Calculated properties

[r²SCAN] Ruddlesden-Popper Ca₄Ti₃O₁₀: vibrational entropy (50 K) = 14 J/(mol K), vibrational entropy (100 K) = 66 J/(mol K), vibrational entropy (200 K) = 204 J/(mol K), vibrational entropy (298 K) = 325 J/(mol K), vibrational entropy (600 K) = 583 J/(mol K), vibrational entropy (1000 K) = 790 J/(mol K); vs measured: standard entropy = 328.6 J/(mol K) (298 K)
[PBEsol+DMFT] LaRh2B2O [I4/mmm], +1.5% shear strain between [110] and [001]: electronic heat capacity coefficient γ = 5.040 mJ/(mol K²)
[r²SCAN] schaurteite (Ca₃Ge(SO₄)₂(OH)₆·3H₂O): isochoric heat capacity (50 K) = 74 J/(mol K), isochoric heat capacity (100 K) = 200 J/(mol K), isochoric heat capacity (200 K) = 378 J/(mol K), isochoric heat capacity (298 K) = 490 J/(mol K), isochoric heat capacity (600 K) = 658 J/(mol K), isochoric heat capacity (1000 K) = 738 J/(mol K)
[r²SCAN] Y₂Ti₃Si₄ [P2₁/c, monoclinic]: energy above hull = 0.0 meV/atom, cohesive energy = 5.40 eV/atom, states at Fermi level = 0.65 per eV per atom, unenhanced Sommerfeld coefficient = 13.86 mJ/(mol K²), density = 4.47 g/cm³
[r2SCAN+rVV10] K₂PdCl₄ [P4/mmm, tetragonal]: isochoric heat capacity (50 K) = 64.4 J/(mol K), isochoric heat capacity (100 K) = 117.6 J/(mol K), isochoric heat capacity (200 K) = 154.7 J/(mol K), isochoric heat capacity (298 K) = 164.5 J/(mol K), isochoric heat capacity (600 K) = 172.2 J/(mol K), isochoric heat capacity (1000 K) = 173.6 J/(mol K)
[r2SCAN, quasi-harmonic to first order, at constant pressure, with the electrons' part, if any] Mg₄P₆N₁₂Te [I4̄3m, cubic]: heat capacity at constant pressure at 300 K by r2SCAN = 340 J/(mol K)
[r²SCAN] Ba₃Pd₂₀O₄₀ [Cm, monoclinic]: energy above hull = 1 meV/atom, cohesive energy = 3.98 eV/atom, states at Fermi level = 0.29 per eV per atom, unenhanced Sommerfeld coefficient = 42.2 mJ/(mol K²), density = 6.76 g/cm³
[r2SCAN+rVV10] Cr₂IrTe₆ [C2/m, monoclinic]: energy above hull = 56 meV/atom, cohesive energy = 3.67 eV/atom, states at Fermi level = 0.51 per eV per atom, unenhanced Sommerfeld coefficient = 10.80 mJ/(mol K²), density = 7.66 g/cm³, formation energy with spin-orbit coupling = -0.324 eV/atom